| formula | symmetry | functional | film's extinction coefficient k at 193 nm | film's refractive index n at 193 nm | thickness for an optical density of 3 at 193 nm [nm] |
|---|---|---|---|---|---|
| HgWS₂ | P3̄m1, no. 164 | r2SCAN+rVV10 with the gap of HSE06, with independent particles | 2.08 | 2.15 | 50 |